Computed values

orthorhombic PdPt3Ag4 (C222, No. 21) was studied in EAM (force field), where its volume equals 15.3 Å³ per atom.
triclinic Na2CaMnAl2(PO4)2(OH)2F4 (P-1, No. 2) was studied in r2SCAN+U, where its volume equals 10.4 Å³ per atom.
orthorhombic V3(BO3)2 (Pnnm, No. 58) was studied in r2SCAN+U, where its volume equals 9.9 Å³ per atom.
monoclinic NaCr2Se4 (P2/m, No. 10) was studied in DFT-r2SCAN, where its volume equals 22.8 Å³ per atom.